First-principles data

Calculations on monoclinic Ga2La4Si5Ge [C2, monoclinic] with r²SCAN yield a unit cell volume of 539.0 Å³ and a number of atoms in the cell of 24. With SevenNet-0 (machine-learned potential), we obtain for SiGe [P63mc] a unit cell volume (8 atoms) of 176.0 Å³. With r²SCAN, we obtain for triclinic V5MgO10 [P-1, triclinic] a unit cell volume (Z = 1) of 162.1 Å³. With r²SCAN, we obtain for orthorhombic ordered Mg0.25Zn0.75O [Pmm2, orthorhombic] a unit cell volume of 94.64 Å³ and a number of atoms in the cell of 8. With HSE06, we obtain for BaAu2P2 [P21/m] a unit cell volume of 211.1 Å³ and a number of atoms in the cell of 10. Calculations on Ruddlesden-Popper SnBa2O4 [I4/mmm, tetragonal] with PET-OMat-S (machine-learned potential) yield a unit cell volume of 239.6 Å³, a number of atoms in the cell of 14 and a volume per atom of 17.11 Å³. Calculations on orthorhombic PdEr2BaO5 [Immm, orthorhombic] with PET-OMat-S (machine-learned potential) yield a unit cell volume of 264.4 Å³, a number of atoms in the cell of 18 and a volume per atom of 14.69 Å³. With r2SCAN+rVV10, we obtain for orthorhombic TcMoHf [Cmcm, orthorhombic] a unit cell volume of 413.5 Å³ and a number of atoms in the cell of 24. With r²SCAN, we obtain for tetragonal In4SbPBi2 [I-4, tetragonal] a unit cell volume of 544.9 Å³ and a number of formula units Z of 2. With PET-OMat-S (machine-learned potential), we obtain for tetragonal Pb5STe4 [I4/mmm, tetragonal] a unit cell volume of 677.0 Å³, a number of formula units Z of 2 and a volume per atom of 33.85 Å³. With SCAN, we obtain for tetragonal AlTlCu2Se4 [I-42m, tetragonal] a unit cell volume of 373.3 Å³ and a number of atoms in the cell of 16. With r2SCAN+rVV10, we obtain for Ta3MoS8 [P63/mmc] a unit cell volume of 457.4 Å³ and a number of formula units Z of 2.